Formula, Space group, Theory, Volume per atom [A^3/atom]
MgTi2C, "R-3m, rhombohedral", SevenNet-0 (machine-learned potential), 15.5